First-principles data

vertical SnS/BiTeI heterostructure of monolayers; HSE06 with r²SCAN's spin-orbit shift (remark: unreliable, as it has next to no gap); calculated energy gap of SnS 2.13 eV